* Li2CuAs (P6_3/mmc, #194): r²SCAN EFG tensor eigenvalue Vzz for Li 0.00 ×10²¹ V/m², EFG tensor eigenvalue Vzz for Cu 8.29 ×10²¹ V/m², EFG asymmetry parameter η at the Cu site 0.00, magnitude of e²qQ/h at the Cu site 44.1 MHz, highest-frequency Cu NQR line 22.0 MHz, EFG tensor eigenvalue Vzz for As -1.47 ×10²¹ V/m²
* ZrRh (Pnma, #62): r²SCAN EFG tensor eigenvalue Vzz for Zr 7.28 ×10²¹ V/m², EFG asymmetry parameter η at the Zr site 0.00, magnitude of e²qQ/h at the Zr site 31.0 MHz, highest-frequency Zr NQR line 9.29 MHz, EFG tensor eigenvalue Vzz for Rh -5.51 ×10²¹ V/m², EFG asymmetry parameter η at the Rh site 0.60
* YNiGa2Al2 (Cmcm, #63): r²SCAN EFG tensor eigenvalue Vzz for Y 6.88 ×10²¹ V/m², EFG asymmetry parameter η at the Y site 0.27, EFG tensor eigenvalue Vzz for Ni 2.39 ×10²¹ V/m², EFG asymmetry parameter η at the Ni site 0.54, magnitude of e²qQ/h at the Ni site 9.35 MHz, highest-frequency Ni NQR line 4.90 MHz
* Hf4GaSnC2 (P-6m2, #187): r²SCAN EFG tensor eigenvalue Vzz for Ga -16.7 ×10²¹ V/m², EFG asymmetry parameter η at the Ga site 0.00, magnitude of e²qQ/h at the Ga site 68.9 MHz, highest-frequency Ga NQR line 34.5 MHz, EFG tensor eigenvalue Vzz for Sn -29.4 ×10²¹ V/m², EFG asymmetry parameter η at the Sn site 0.00
* C2H6BF4N5 (P-1): r²SCAN+rVV10 EFG tensor eigenvalue Vzz for B -0.09 ×10²¹ V/m², EFG asymmetry parameter η at the B site 0.82, magnitude of e²qQ/h at the B site 0.089 MHz, highest-frequency B NQR line 0.049 MHz
* Ca2Pd3As (R-3m, #166): r²SCAN EFG tensor eigenvalue Vzz for Ca -1.00 ×10²¹ V/m², EFG asymmetry parameter η at the Ca site 0.00, magnitude of e²qQ/h at the Ca site 0.990 MHz, highest-frequency Ca NQR line 0.212 MHz, EFG tensor eigenvalue Vzz for As 7.81 ×10²¹ V/m², EFG asymmetry parameter η at the As site 0.00
* CaRu2CP (Cmcm): r²SCAN EFG tensor eigenvalue Vzz for Ca 1.35 ×10²¹ V/m², EFG asymmetry parameter η at the Ca site 0.01, magnitude of e²qQ/h at the Ca site 1.33 MHz, highest-frequency Ca NQR line 0.285 MHz, EFG tensor eigenvalue Vzz for Ru -7.47 ×10²¹ V/m², EFG asymmetry parameter η at the Ru site 0.89
* BiMgO3 (R-3): r²SCAN EFG tensor eigenvalue Vzz for Mg 1.53 ×10²¹ V/m², EFG asymmetry parameter η at the Mg site 0.00, magnitude of e²qQ/h at the Mg site 7.38 MHz, highest-frequency Mg NQR line 2.21 MHz, EFG tensor eigenvalue Vzz for O 9.65 ×10²¹ V/m², EFG asymmetry parameter η at the O site 0.25
* Ag2PbInF8 (P-1): r²SCAN EFG tensor eigenvalue Vzz for Ag -8.77 ×10²¹ V/m², EFG asymmetry parameter η at the Ag site 0.95, EFG tensor eigenvalue Vzz for Pb 9.51 ×10²¹ V/m², EFG asymmetry parameter η at the Pb site 0.36, EFG tensor eigenvalue Vzz for In 11.9 ×10²¹ V/m², EFG asymmetry parameter η at the In site 0.22
* Ba2Cu2P2Te2O13 (C2/c, #15): r²SCAN+U EFG tensor eigenvalue Vzz for Ba -8.87 ×10²¹ V/m², EFG asymmetry parameter η at the Ba site 0.36, magnitude of e²qQ/h at the Ba site 50.6 MHz, highest-frequency Ba NQR line 25.8 MHz, EFG tensor eigenvalue Vzz for P -2.13 ×10²¹ V/m², EFG asymmetry parameter η at the P site 0.24
* Rb6PaO6 (R-3, #148): r²SCAN EFG tensor eigenvalue Vzz for Rb -10.5 ×10²¹ V/m², EFG asymmetry parameter η at the Rb site 0.79, magnitude of e²qQ/h at the Rb site 33.7 MHz, highest-frequency Rb NQR line 18.5 MHz, EFG tensor eigenvalue Vzz for O 3.54 ×10²¹ V/m², EFG asymmetry parameter η at the O site 0.19
* UFeGeN (P4/nmm, #129): r²SCAN EFG tensor eigenvalue Vzz for Fe 2.92 ×10²¹ V/m², EFG asymmetry parameter η at the Fe site 0.00, EFG tensor eigenvalue Vzz for Ge 1.64 ×10²¹ V/m², EFG asymmetry parameter η at the Ge site 0.00, magnitude of e²qQ/h at the Ge site 7.79 MHz, highest-frequency Ge NQR line 1.30 MHz
* BaSrS2 (P4/nmm, #129): r²SCAN+rVV10 EFG tensor eigenvalue Vzz for Ba 3.44 ×10²¹ V/m², EFG asymmetry parameter η at the Ba site 0.00, magnitude of e²qQ/h at the Ba site 19.6 MHz, highest-frequency Ba NQR line 9.82 MHz, EFG tensor eigenvalue Vzz for Sr -2.66 ×10²¹ V/m², EFG asymmetry parameter η at the Sr site 0.00
* Rb3Au3Sb2 (R-3m, #166): r²SCAN+rVV10 EFG tensor eigenvalue Vzz for Sb 0.96 ×10²¹ V/m², EFG asymmetry parameter η at the Sb site 0.00, magnitude of e²qQ/h at the Sb site 12.6 MHz, highest-frequency Sb NQR line 3.77 MHz
* La6SbS5 (C2/m): r²SCAN+rVV10 EFG tensor eigenvalue Vzz for Sb -0.57 ×10²¹ V/m², EFG asymmetry parameter η at the Sb site 0.27, magnitude of e²qQ/h at the Sb site 7.48 MHz, highest-frequency Sb NQR line 2.21 MHz
* C8H7NO4 (P2_1/c, #14): r²SCAN+rVV10 EFG tensor eigenvalue Vzz for N -2.56 ×10²¹ V/m², EFG asymmetry parameter η at the N site 0.01, magnitude of e²qQ/h at the N site 1.26 MHz, highest-frequency N NQR line 0.953 MHz
* Cs2(O2)(OH) (Fmmm): r²SCAN EFG tensor eigenvalue Vzz for H 4.74 ×10²¹ V/m², EFG asymmetry parameter η at the H site 0.00, magnitude of e²qQ/h at the H site 0.327 MHz, highest-frequency H NQR line 0.246 MHz
* ScPd6Au2 (P4_2/mnm, #136): r²SCAN EFG tensor eigenvalue Vzz for Sc -0.08 ×10²¹ V/m², EFG asymmetry parameter η at the Sc site 0.65, magnitude of e²qQ/h at the Sc site 0.399 MHz, highest-frequency Sc NQR line 0.082 MHz
* La3Ge5 (P-62c, #190): r²SCAN EFG tensor eigenvalue Vzz for La 1.96 ×10²¹ V/m², EFG asymmetry parameter η at the La site 0.32, magnitude of e²qQ/h at the La site 9.76 MHz, highest-frequency La NQR line 2.07 MHz
* C16H28N6O16U2 (P-1, #2): r²SCAN+rVV10 EFG tensor eigenvalue Vzz for U 98.0 ×10²¹ V/m², EFG asymmetry parameter η at the U site 0.29
* Sr2MgPd4P3 (P-4m2, #115): r²SCAN EFG tensor eigenvalue Vzz for Sr 2.54 ×10²¹ V/m², EFG asymmetry parameter η at the Sr site 0.30, magnitude of e²qQ/h at the Sr site 18.8 MHz, highest-frequency Sr NQR line 3.10 MHz, EFG tensor eigenvalue Vzz for Mg 0.37 ×10²¹ V/m², EFG asymmetry parameter η at the Mg site 0.00
* Ba2GeAs2 (P2_1/c, #14): r²SCAN+rVV10 EFG tensor eigenvalue Vzz for Ge 9.36 ×10²¹ V/m², EFG asymmetry parameter η at the Ge site 0.57, magnitude of e²qQ/h at the Ge site 44.4 MHz, highest-frequency Ge NQR line 7.20 MHz
* CaYMo2O8 (I-4, #82): r²SCAN+U EFG tensor eigenvalue Vzz for Ca -1.43 ×10²¹ V/m², EFG asymmetry parameter η at the Ca site 0.00, magnitude of e²qQ/h at the Ca site 1.41 MHz, highest-frequency Ca NQR line 0.301 MHz, EFG tensor eigenvalue Vzz for Y 3.25 ×10²¹ V/m², EFG asymmetry parameter η at the Y site 0.00
* BaRh2Sn2 (P4/nmm): r²SCAN EFG tensor eigenvalue Vzz for Ba 1.33 ×10²¹ V/m², EFG asymmetry parameter η at the Ba site 0.00, magnitude of e²qQ/h at the Ba site 7.57 MHz, highest-frequency Ba NQR line 3.78 MHz
* ZrAg2Zn9 (R-3m, #166): r²SCAN EFG tensor eigenvalue Vzz for Zr 4.45 ×10²¹ V/m², EFG asymmetry parameter η at the Zr site 0.00, magnitude of e²qQ/h at the Zr site 18.9 MHz, highest-frequency Zr NQR line 5.68 MHz, EFG tensor eigenvalue Vzz for Ag -0.26 ×10²¹ V/m², EFG asymmetry parameter η at the Ag site 0.00
* C6H14Cl3N2NaO8 (P-1): r²SCAN+rVV10 EFG tensor eigenvalue Vzz for Na 0.93 ×10²¹ V/m², EFG asymmetry parameter η at the Na site 0.13, magnitude of e²qQ/h at the Na site 2.35 MHz, highest-frequency Na NQR line 1.18 MHz
* BaSr4Mg (P4/mmm, #123): r²SCAN EFG tensor eigenvalue Vzz for Ba -4.37 ×10²¹ V/m², EFG asymmetry parameter η at the Ba site 0.00, magnitude of e²qQ/h at the Ba site 24.9 MHz, highest-frequency Ba NQR line 12.5 MHz, EFG tensor eigenvalue Vzz for Mg 0.20 ×10²¹ V/m², EFG asymmetry parameter η at the Mg site 0.00
* Ag3ZnGa3 (P6_3/m, #176): r²SCAN EFG tensor eigenvalue Vzz for Ag -2.50 ×10²¹ V/m², EFG asymmetry parameter η at the Ag site 0.38, EFG tensor eigenvalue Vzz for Zn 0.64 ×10²¹ V/m², EFG asymmetry parameter η at the Zn site 0.00, magnitude of e²qQ/h at the Zn site 1.89 MHz, highest-frequency Zn NQR line 0.566 MHz
* ZrCu9In2 (R-3m, #166): r²SCAN EFG tensor eigenvalue Vzz for Zr 5.34 ×10²¹ V/m², EFG asymmetry parameter η at the Zr site 0.00, magnitude of e²qQ/h at the Zr site 22.7 MHz, highest-frequency Zr NQR line 6.82 MHz, EFG tensor eigenvalue Vzz for In -1.68 ×10²¹ V/m², EFG asymmetry parameter η at the In site 0.00
* Y4RuPd3 (P4/mmm, #123): r²SCAN EFG tensor eigenvalue Vzz for Ru 3.78 ×10²¹ V/m², EFG asymmetry parameter η at the Ru site 0.00, magnitude of e²qQ/h at the Ru site 42.1 MHz, highest-frequency Ru NQR line 12.6 MHz
* La6IrPd2 (P2_1/c, #14): r²SCAN EFG tensor eigenvalue Vzz for Pd -8.84 ×10²¹ V/m², EFG asymmetry parameter η at the Pd site 0.56, magnitude of e²qQ/h at the Pd site 141 MHz, highest-frequency Pd NQR line 40.1 MHz
* AgIn3Sn2 (Cmmm, #65): r²SCAN EFG tensor eigenvalue Vzz for Ag -3.51 ×10²¹ V/m², EFG asymmetry parameter η at the Ag site 0.66, EFG tensor eigenvalue Vzz for Sn -5.43 ×10²¹ V/m², EFG asymmetry parameter η at the Sn site 0.08